First-principles data

Q: What does RPA+ on r2SCAN's orbitals give for Li migration by the interstitial mechanism in YOF (rhombohedral, charge +1) (remark: The lowest form's or the saddle's largest moves, in the smaller cell and then in HSE06, add up to over 0.8 Å, so HSE06's value is less sure; this method missed its lab check)?
A: The migration barrier in the (0 0 1) plane is 2.01 eV.

Q: What does r2SCAN give for F hopping between interstitial positions in anatase titania (charge state -1)?
A: The three-dimensional migration energy is 0.16 eV.

Task: estimate the r2SCAN result for Al hopping between interstitial positions in polar orthorhombic hafnia (charge state +1) (remark: this method missed its lab check).
Answer: diffusion barrier along [0 0 1] 2.13 eV

Q: What does HSE06 give for Hf migration by the interstitial mechanism in Si3N4 (space group P63/m) (β-phase, charge +2, unpaired electrons: 2)?
A: The migration energy barrier along the [0 0 1] direction is 0.68 eV.

Task: estimate the HSE06 on a learned potential's paths result for Li migration by the interstitial mechanism in KLiTe (space group P4/nmm) (charge: 1, path: the easiest).
Answer: E_mig 0.30 eV

Q: What does HSE06 give for Ar migration by the interstitial mechanism in Al2O3 (space group C2/m) (θ-phase, charge 0)?
A: The migration energy barrier along the [0 1 0] direction is 0.36 eV.

Q: What does r2SCAN on a learned potential's paths give for Tm migration by the vacancy mechanism in TmIrSn (space group P-62m) (path: the easiest)?
A: The E_mig is 2.41 eV.

Q: What does HSE06 give for N hopping between interstitial positions in rutile stannic oxide (charge state +1, unpaired electrons: 2) (remark: If the spin changes on the way, to 0 unpaired electrons, the barrier in r2SCAN could be as low as 1.06 eV; If the spin changes on the way, to 0 unpaired electrons, the barrier in HSE06 could be as low as 1.03 eV; this method missed its lab check)?
A: The diffusion barrier along [1 -1 0] is 1.74 eV.